Formula; Space group; System; Functional; Median energy of optical transitions [eV]
monoclinic BCuHg2S2Se2; C2, no. 5; 1:1 superlattice; r2SCAN; 2.936